DFT results

r2SCAN with HSE06 band edges predicts that Ge(111) contacted by Pd$_5$B$_2$ (remark: this method failed its lab check) has a Schottky barrier Φ$_n$ of 0.61 eV and a Schottky barrier Φ$_p$ of 0.04 eV. r2SCAN with HSE06 band edges predicts that Sc3Si5 on Si(110), with segregated P (remark: this method failed its lab check) has a Schottky barrier Φ$_n$ of 0.52 eV and a Schottky barrier Φ$_p$ of 0.60 eV.